{"formula": "ordered ZnSe0.75Te0.25", "sg": "No. 156", "xc": "GGA-PBEsol", "unit cell volume (8 atoms) [Å³]": 189.7}
{"formula": "HfSiO4", "sg": "I41/amd", "xc": "GGA-PBEsol", "unit cell volume (Z = 4) [Å³]": 258.5}